{"formula": "monoclinic C₈H₁₄O₁₂Sr₂", "sg": "P2₁/c", "xc": "r2SCAN+rVV10", "net magnetization [μB/atom]": 0.00}
{"formula": "SrAu2", "sg": "Imma", "case": "(101) surface, ending in Sr over 2 Au", "xc": "r2SCAN meta-GGA", "surface energy per unit area [J m-2]": 0.92}
{"formula": "monoclinic Ag₂Al₂SeS₃", "sg": "C2", "case": "aluminum vacancy defect, in the growth that favours it most", "xc": "r2SCAN with HSE06 band edges", "charge-state +2 formation energy (E_F at the VB maximum) [eV]": 1.94, "charge-state +1 formation energy (E_F at the VB maximum) [eV]": 2.20, "charge-state 0 formation energy (E_F at the VB maximum) [eV]": 3.03, "charge-state -2 formation energy (E_F at the VB maximum) [eV]": 5.65, "charge-state -3 formation energy (E_F at the VB maximum) [eV]": 7.66}
{"formula": "orthorhombic TiCrCo", "sg": "Imma", "xc": "r2SCAN meta-GGA", "maximum sphere-projected spin moment [μB]": 1.63, "average spin splitting in the highest 1 eV of occupied states [eV]": 0.188, "mean spin-splitting energy over the first 1 eV of the unoccupied bands [eV]": 0.13, "maximum spin polarisation of the current [%]": 25}
{"formula": "Sr2MgSbAs", "sg": "Cmc21", "case": "holes", "xc": "HSE06 + spin-orbit coupling", "Seebeck coefficient S at T = 600 K and doping concentration 1e+18 cm⁻³ [μV K⁻¹]": 571, "Seebeck coefficient S at T = 600 K and doping concentration 1e+19 cm⁻³ [μV K⁻¹]": 375, "Seebeck coefficient S at T = 600 K and doping concentration 1e+20 cm⁻³ [μV K⁻¹]": 194, "Seebeck coefficient S at T = 600 K and doping concentration 1e+21 cm⁻³ [μV K⁻¹]": 61}
{"formula": "La3GeS2", "sg": "Immm", "xc": "r2SCAN+rVV10", "C11 [GPa]": 133, "C12 [GPa]": 23.4, "C13 [GPa]": 71.7, "C22 [GPa]": 180, "C23 [GPa]": 21.2, "C33 [GPa]": 126}
{"formula": "Ti6AgBi", "sg": "Amm2", "xc": "r2SCAN meta-GGA", "titanium 3d density of states at the Fermi energy per eV per titanium atom": 0.83, "silver 4d density of states at the Fermi energy per eV per silver atom": 0.086, "bismuth 6s density of states at the Fermi energy per eV per bismuth atom": 0.007, "bismuth 6p density of states at the Fermi energy per eV per bismuth atom": 0.068}
{"formula": "orthorhombic Au₂Pd₃NiIn₂", "sg": "Amm2", "xc": "DFT (PBEsol)", "bulk modulus B_0 [GPa]": 165}
{"formula": "hexagonal Nb₂V₃Al(10-10) surface", "sg": "P6₃/mmc", "case": "4.2 Å film", "xc": "SG4", "remark": "doubtful: it includes the strain energy of another functional's geometry", "surface energy per unit area [J m-2]": 2.83}
{"formula": "monoclinic C₁₀H₁₀LiNO₃", "sg": "C2", "case": "hole-type charge carriers", "xc": "r2SCAN + spin-orbit coupling", "remark": "The holes are so heavy that they may hop rather than move in bands, which the calculation assumes", "Seebeck coefficient S at T = 600 K and doping concentration 1e+18 cm⁻³ [μV K⁻¹]": 724, "Seebeck coefficient S at T = 600 K and doping concentration 1e+19 cm⁻³ [μV K⁻¹]": 525, "Seebeck coefficient S at T = 600 K and doping concentration 1e+20 cm⁻³ [μV K⁻¹]": 327, "Seebeck coefficient S at T = 600 K and doping concentration 1e+21 cm⁻³ [μV K⁻¹]": 131}
{"formula": "monoclinic AgAuS₄", "sg": "P2/c", "xc": "r2SCAN shifted to the HSE06 gap", "refractive index for 589 nm light polarised at an angle of 11° to the a-axis": 3.83, "refractive index along the b axis at 589 nm": 2.86, "index of refraction at 589 nm for light polarized 21° from the c-axis": 4.28}
{"formula": "triclinic Li₄Mn₃Fe₃Sb₂O₁₆", "sg": "P1", "xc": "r2SCAN+U", "mass per unit volume [g/cm³]": 4.86, "formation energy ΔE_cp relative to the most competing phases [meV/atom]": 7}
{"formula": "tetragonal LaAgOS", "sg": "P4/nmm", "case": "CB electrons", "xc": "r2SCAN + spin-orbit coupling", "Seebeck coefficient S at T = 600 K and doping concentration 1e+18 cm⁻³ [μV K⁻¹]": -465, "Seebeck coefficient S at T = 600 K and doping concentration 1e+19 cm⁻³ [μV K⁻¹]": -272, "Seebeck coefficient S at T = 600 K and doping concentration 1e+20 cm⁻³ [μV K⁻¹]": -109}
{"formula": "monoclinic Sm₂CoMnO₆", "sg": "P2₁/c", "xc": "r2SCAN+U", "ratio of bulk to shear moduli (K/G)": 2.27, "compressional wave velocity [km/s]": 6.25, "shear sound velocity [km/s]": 3.29, "average speed of sound [km/s]": 3.68, "Debye temperature θ_D [K]": 487, "theoretical minimum κ_L [W m⁻¹ K⁻¹]": 1.4}
{"formula": "orthorhombic HfSn₂", "sg": "Cmcm", "xc": "r2SCAN meta-GGA", "N(E_F) [per eV per atom]": 0.30}
{"formula": "monoclinic SrV₂O₆", "sg": "C2/c", "xc": "r2SCAN meta-GGA", "cell parameter a [angstrom]": 10.85, "unit-cell parameter b [angstrom]": 10.53, "cell length c [angstrom]": 5.921, "mass per unit volume [g/cm³]": 2.967, "⟨d_NN⟩ [angstrom]": 1.771, "∠(a, c) of the conventional cell [°]": 109.0}
{"formula": "Ca2YSnO", "sg": "P4/mmm", "xc": "r2SCAN meta-GGA", "V_zz(Ca) [×10²¹ V/m²]": -2.58, "EFG asymmetry (Ca)": 0.53, "magnitude of C_Q(Ca) [MHz]": 2.55, "max. NQR freq. (Ca) [MHz]": 0.530, "V_zz(Y) [×10²¹ V/m²]": -6.99, "EFG asymmetry (Y)": 0.00}
{"formula": "bismuth titanium germanium oxide glass (Ti/(Bi+Ti+Ge) = 0.24, Ge/(Bi+Ti+Ge) = 0.13)", "xc": "r2SCAN+rVV10", "remark": "a learned potential made the glass", "mass density ρ_m [g/cm³]": 7.164, "modulus of elasticity [GPa]": 60.327, "average cation coordination number": 5.289, "mean bond length [angstrom]": 2.165, "energy of formation from the elements [eV/atom]": -1.919}
{"formula": "orthorhombic La₂Pd₄Al₅", "sg": "Fmmm", "xc": "r2SCAN meta-GGA", "abs. cross section per particle volume (small sphere in water, 400–700 nm) [μm²/μm³]": 20, "abs. cross section per particle volume (small sphere in water, 700–1350 nm) [μm²/μm³]": 6.8}
{"formula": "orthorhombic NaPF₆·H₂O", "sg": "Pnna", "xc": "r2SCAN meta-GGA", "electron effective mass [mₑ]": 0.62}
{"formula": "monoclinic Cu₂HgSiSeS₃", "sg": "Cm", "case": "temperature: 300, mass of: Hg, mass: 65.4", "xc": "Boltzmann equation in the hybrid HSE06, with Hg's mass set to 65.4", "wave-like tunneling fraction of κ_L at room temperature from the HSE06 Boltzmann transport equation with one element's atomic mass altered [%]": 5.14, "HSE06-BTE ratio of four-phonon to total scattering for heat-conducting modes at room temperature, with the mass of one atomic species altered [%]": 17.2, "phonon mean free path at 50% cumulative lattice thermal conductivity at room temperature (BTE, HSE06, one element's mass changed) [nm]": 85.1, "κ_L along a at room temperature (HSE06 BTE, one element's mass changed) [W m⁻¹ K⁻¹]": 3.07, "b-axis lattice thermal conductivity κ_lat at room temperature with mass substitution on one element (HSE06, phonon BTE) [W m⁻¹ K⁻¹]": 2.78, "lattice thermal conductivity along the c axis at room temperature (BTE, HSE06) with the atomic mass of one element altered [W m⁻¹ K⁻¹]": 2.23}
{"formula": "half-Heusler ScRhTe", "xc": "r2SCANh", "net magnetization [μB/atom]": 0.00}
{"formula": "Hf3InB", "sg": "Pm-3m", "xc": "r2SCAN meta-GGA", "unscreened plasma frequency [eV]": 3.67, "root-mean-square Fermi velocity [×10⁵ m/s]": 4.66, "ρ_0λ product [×10⁻¹⁶ Ω m²]": 17.1}
{"formula": "monoclinic Nd₄Ni₃O₁₀", "sg": "P2₁/c", "xc": "r2SCAN+U", "unscreened plasma frequency [eV]": 2.00, "root-mean-square Fermi velocity [×10⁵ m/s]": 3.95, "ρ_0λ product [×10⁻¹⁶ Ω m²]": 55.6, "minimum plasma frequency [eV]": 0.14, "maximum plasma frequency [eV]": 2.58, "figure of merit ρλ along the optimal transport axis [×10⁻¹⁶ Ω m²]": 35.2}
{"formula": "tetragonal Sr₂Au₄Zn₂Ga", "sg": "I4/mmm", "xc": "r2SCAN meta-GGA", "E_f [eV/atom]": -0.51}
{"formula": "Rb2SCl4", "sg": "I4/mmm", "xc": "r2SCAN+rVV10 shifted to the HSE06 gap", "optical absorption edge at 1 μm⁻¹ (direct transitions only) [eV]": 4.52, "calculated absorption onset relative to the band gap [eV]": 1.03, "optical absorption edge at 10 μm⁻¹ (direct transitions only) [eV]": 4.55, "absorption coefficient at 589 nm from direct transitions [per μm]": 0.00, "ideal solar cell efficiency for a 0.5 μm thick absorber with direct absorption only [%]": 0.3}
{"formula": "Cs2Pt", "sg": "Fm-3m", "xc": "LC-ωPBE", "calculated band gap [eV]": 5.96}
{"formula": "MgB2C2", "sg": "I4/mcm", "xc": "r2SCAN meta-GGA", "E_f [eV/atom]": -0.12}
{"formula": "orthorhombic HgZn₃Se₄", "sg": "Pmn2₁", "case": "antisite selenium on the zinc sublattice, site 2a at 0 0.83 0.49, in the growth that favours it most", "xc": "r2SCAN+rVV10 with HSE06 band edges", "defect formation energy E^f for a mid-gap Fermi level [eV]": 1.53}
{"formula": "rhombohedral Ir₂S₃", "sg": "R-3c", "xc": "r2SCAN meta-GGA", "rms vibrational amplitude of iridium along a single axis at T = 0 K [angstrom]": 0.026, "rms vibrational amplitude of sulfur along a single axis at T = 0 K [angstrom]": 0.040}
{"formula": "monoclinic Pb₆In₁₀S₂₁", "sg": "C2/m", "xc": "r2SCAN shifted to the HSE06 gap", "refractive index at 589 nm nearly normal to the ab plane": 3.27, "refractive index along the b axis at 589 nm": 3.42, "refractive index for 589 nm light polarised at an angle of 7° to the a-axis": 3.43}
{"formula": "tetragonal Rb₂TcOCl₅", "sg": "I4mm", "xc": "r2SCAN+rVV10", "electron occupation of the 4p subshell per rubidium atom": 6.0, "centroid of the occupied Rb 4p PDOS (E_VBM = 0) [eV]": -9.79, "electron occupation of the 4d subshell per technetium atom": 4.9, "centroid of the occupied Tc 4d PDOS (E_VBM = 0) [eV]": -4.01, "electron occupation of the 2p subshell per oxygen atom": 4.4, "centroid of the occupied O 2p PDOS (E_VBM = 0) [eV]": -5.45}